{"compound": "BaMg2Cu9", "space_group": "R-3m", "method": "r2SCAN meta-GGA", "conventional cell volume (hexagonal axes, Z = 3) [Å³]": 547.9}
{"compound": "Cd2BeSe3", "space_group": "P3m1", "method": "r2SCAN+D3(BJ)", "conventional cell volume [Å³]": 146.0, "number of atoms in the cell": 6, "volume per atom [Å³]": 24.33}
{"compound": "Ga5PAs4", "space_group": "Imm2", "method": "SevenNet-0 (machine-learned potential)", "conventional cell volume [Å³]": 462.2, "number of formula units Z": 2, "volume per atom [Å³]": 23.11}
{"compound": "LiReO4", "space_group": "R-3m", "method": "DFT (PBE)", "conventional cell volume (hexagonal axes) [Å³]": 812.5, "number of formula units Z": 6, "volume per atom [Å³]": 22.57}
{"compound": "W4CuAl3", "space_group": "P3m1", "method": "DFT (PBEsol)", "conventional cell volume (Z = 1) [Å³]": 120.8, "volume per atom [Å³]": 15.10}
{"compound": "InGa2P3", "space_group": "R3", "method": "PET-OMAD-S (machine-learned potential)", "conventional cell volume (hexagonal axes) [Å³]": 785.5, "number of formula units Z": 6}
{"compound": "Zr2VW3", "space_group": "Cmmm", "method": "SevenNet-0 (machine-learned potential)", "conventional cell volume [Å³]": 211.5, "number of atoms in the cell": 12, "volume per atom [Å³]": 17.63}
{"compound": "MgCdZn6O8", "space_group": "Cm", "method": "DFT-LDA", "conventional cell volume [Å³]": 382.9, "number of formula units Z": 2}
{"compound": "GaAl2B2As5", "space_group": "R3m", "method": "PET-MAD-S 1.6 (machine-learned potential)", "conventional cell volume (hexagonal axes) [Å³]": 572.6, "number of atoms in the cell": 30, "volume per atom [Å³]": 19.09}
{"compound": "InNiSb", "space_group": "F-43m", "method": "PET-OMat-S (machine-learned potential)", "conventional cell volume [Å³]": 246.8, "number of atoms in the cell": 12, "volume per atom [Å³]": 20.57}
{"compound": "K2PtS2", "space_group": "Cmc21", "method": "AM05", "conventional cell volume (20 atoms) [Å³]": 493.1}
{"compound": "Al2B3N2P3", "space_group": "Cm", "method": "DFT-LDA", "conventional cell volume [Å³]": 232.8, "number of atoms in the cell": 20, "volume per atom [Å³]": 11.64}
{"compound": "K2CeHfS4", "space_group": "P2/m", "method": "r2SCAN+rVV10", "conventional cell volume [Å³]": 197.3, "number of formula units Z": 1, "volume per atom [Å³]": 24.66}
{"compound": "GeSiCSn", "space_group": "R3m", "method": "DFT (PBEsol)", "conventional cell volume (hexagonal axes, Z = 6) [Å³]": 426.7}
{"compound": "YThB2N2", "space_group": "Amm2", "method": "r2SCAN meta-GGA", "conventional cell volume [Å³]": 152.4, "number of atoms in the cell": 12, "volume per atom [Å³]": 12.70}
{"compound": "MgZn3Se4", "space_group": "P-43m", "method": "r2SCAN+D4", "conventional cell volume [Å³]": 186.8, "number of formula units Z": 1, "volume per atom [Å³]": 23.34}
{"compound": "Sn2Cd3S3Se2", "space_group": "R3m", "method": "HSE06 hybrid DFT", "conventional cell volume (hexagonal axes, Z = 3) [Å³]": 899.7}
{"compound": "Hf2SnSe6", "space_group": "P-31m", "method": "r2SCAN+D3(BJ)", "conventional cell volume [Å³]": 233.4, "number of formula units Z": 1, "volume per atom [Å³]": 25.93}
{"compound": "AcBi3Fe4O12", "space_group": "Pm", "method": "r2SCAN+U", "conventional cell volume (Z = 1) [Å³]": 245.0}
{"compound": "dititanium oxide (Ti2O)", "space_group": "Fd-3m", "method": "r2SCAN meta-GGA", "conventional cell volume [Å³]": 583.7, "number of atoms in the cell": 48}
{"compound": "Fe2OS", "space_group": "R3m", "method": "PET-OMat-S (machine-learned potential)", "remark": "doubtful: it relaxed to a cell whose proportions differ from the given one's by over 8%", "conventional cell volume (hexagonal axes) [Å³]": 166.4, "number of formula units Z": 3, "volume per atom [Å³]": 13.86}
{"compound": "zinc blende iridium mononitride", "method": "rSCAN", "conventional cell volume (8 atoms) [Å³]": 97.48}
{"compound": "Ta5C3Sb2", "space_group": "R-3m", "method": "r2SCAN meta-GGA", "conventional cell volume (hexagonal axes) [Å³]": 443.4, "number of atoms in the cell": 30, "volume per atom [Å³]": 14.78}
{"compound": "TaMoO4", "space_group": "P-1", "method": "r2SCAN meta-GGA", "conventional cell volume (12 atoms) [Å³]": 138.0, "volume per atom [Å³]": 11.50}
{"compound": "GeSi2O6", "space_group": "C2", "method": "r2SCAN meta-GGA", "conventional cell volume [Å³]": 467.6, "number of formula units Z": 4}
{"compound": "wurtzite aluminum arsenide", "method": "DFT (PBE)", "conventional cell volume (4 atoms) [Å³]": 93.98}
{"compound": "TiSi3C4", "space_group": "P3m1", "method": "DFT (PBEsol)", "conventional cell volume [Å³]": 87.63, "number of atoms in the cell": 8}
{"compound": "Sr2ScHf2ON4", "space_group": "R3m", "method": "r2SCAN meta-GGA", "conventional cell volume (hexagonal axes, 30 atoms) [Å³]": 404.4}
{"compound": "Sb4O2S2TeSe", "space_group": "Cm", "method": "r2SCAN+D3(BJ)", "conventional cell volume [Å³]": 477.2, "number of formula units Z": 2}
{"compound": "In2Ga3P3Bi2", "space_group": "R3m", "method": "rMS-RPBEl", "conventional cell volume (hexagonal axes, Z = 3) [Å³]": 823.1, "volume per atom [Å³]": 27.44}
{"compound": "titanium monosulfide (TiS)", "space_group": "P6_3/mmc", "method": "PET-OMAD-S (machine-learned potential)", "conventional cell volume [Å³]": 57.01, "number of formula units Z": 2, "volume per atom [Å³]": 14.25}
{"compound": "NbRuAs", "space_group": "P-62m", "method": "DFT (PBEsol)", "conventional cell volume (9 atoms) [Å³]": 135.9}